DFT results

DFT (r2SCAN) gives Sr2CoCuSn4 in Amm2 an energy of formation of -0.40 eV/atom. LAK predicts that Nb3Ir2 in P4/mmm (remark: doubtful: it includes the strain energy of another functional's geometry) has an energy of formation of -0.43 eV/atom.